Simulation summary

barium yttrium silver sulfide BaYAgS₃ (Cmcm)
functional: r2SCAN
static dielectric constant: 15.9

AgPd(BF₄)F₂ (P1)
functional: r2SCAN
remark: signs depend on the cell's orientation
second-harmonic coefficient (d23): 5.37 pm/V
second-harmonic coefficient (d13): 2.76 pm/V
second-harmonic coefficient (d14): -1.47 pm/V
second-harmonic coefficient (d16): -1.32 pm/V